Compound  Symmetry  Case  Theory  Remark  Result  observed
Sr2Mg3Ga2  C2/m  -  DFT-r2SCAN  -  bare intraband plasma frequency ħω_p 4.09 eV; minimum unscreened plasma energy over polarizations 2.99 eV; lowest bulk plasmon energy 10.77 eV; Q_LSP (−ε′/ε″) at 633 nm 0.75; solar absorptance of an opaque sample 35 %; luminous transmittance of a 10 nm thick film 33 %  -
zinc-blende InP  F-43m  (100) surface, ending in half a plane of In over P  r2SCAN+rVV10  -  specific surface energy 1.1 J/m^2  InP (F-43m): surface energy 0.86 J/m² (single crystal, (110) face, indentation bend fracture)
YNiInO5  Pbam  no spin  r2SCAN+U  -  volume 12 Å3/atom  -
monoclinic As4Mg3Si2  C2/c  -  DFT-r2SCAN  -  volume 20 Å3/atom  -
orthorhombic CuSi  Immm  P = 10 GPa  GAM  -  frequency of the lowest Γ-point optical mode (negative values denote imaginary frequencies) 69.61 cm⁻¹  -
triclinic C10H9N3  P-1  -  r2SCAN+rVV10 shifted to the HSE06 gap  -  n (λ = 589 nm, E at 35° to c) 1.51; principal refractive index at 589 nm (8° from a) 1.92; refractive index n at 30° from [010] (λ = 589 nm) 2.29  -
hexagonal MoN2  P6_3/mmc  substitutional phosphorus impurity at the nitrogen site, host decomposition products as atomic reservoirs  r2SCAN with HSE06 band edges  -  defect formation energy ΔHD,q (q = 0, EF = EV) 2.76 eV  -
K2C3O3N3H  Cmcm  -  DFT-r2SCAN  -  avg. Bader charge (K) 0.88 e; avg. Bader charge (C) 1.89 e; avg. Bader charge (O) -1.32 e; avg. Bader charge (N) -1.33 e; avg. Bader charge (H) 0.52 e  -
monoclinic Mn2N8PtSr8  C2/m  -  DFT-r2SCAN  -  normalized volume derivative of the magnetic moment, (V/M)(dM/dV) 0.80; K 67.7 GPa  -
tetragonal Cu2InY2  P4/mbm  -  DFT-r2SCAN  -  Fermi-level density of states 0.80 per eV per atom  -
L10 FeNi  P4/mmm  -  DFT-r2SCAN  -  per-atom electron population of the occupied Fe(3d) states 6.7; Fe 3d-band center vs. EF (occupied states) -2.99 eV; per-atom electron population of the occupied Ni(3d) states 8.8; Ni 3d-band center vs. EF (occupied states) -2.33 eV  -
orthorhombic Ba2MnS5Zr  Cmc2_1  -  r2SCAN+rVV10  -  elastic stiffness C11 105 GPa; elastic stiffness C12 30.7 GPa; elastic stiffness C13 37.3 GPa; elastic stiffness C22 67.0 GPa; elastic stiffness C23 37.2 GPa; elastic stiffness C33 71.3 GPa  -
triclinic AgBaF5  P-1  conduction-band electrons  r2SCAN+SOC  The undoped crystal's own electrons and holes change the coefficient by 10 μV/K or more up to 10¹⁹ per cm³ at 900 K, and the second set's often at heavier doping and lower temperature too. Those values hang on the gap, and on giving electrons and holes the same relaxation time. r2SCAN usually makes a gap too narrow. HSE06 gives these bands a gap of 2.98 eV; The electrons are so heavy that they may hop rather than move in bands, which the calculation assumes  maximum PF/τ at 300 K 5.5 ×10¹⁰ W/(m K² s); maximum PF/τ at 600 K 4.6 ×10¹⁰ W/(m K² s); maximum PF/τ at 900 K 3.8 ×10¹⁰ W/(m K² s)  -
orthorhombic Al4Ba7Ge9  Fmm2  -  DFT-r2SCAN  -  Bader volume averaged over Ba sites 29.5 Å3; Bader volume averaged over Al sites 14.7 Å3; Bader volume averaged over Ge sites 35.3 Å3  -
L1₂-ordered AgPd3  -  under biaxial strain of -2.25% in the (001) plane, other dimensions fixed  EAM (force field)  -  frequency of the lowest Γ-point optical mode (negative values denote imaginary frequencies) 140.1 cm⁻¹  -
tetragonal Ba4FIn2  I4/mmm  -  DFT-r2SCAN  -  K0 23 GPa  -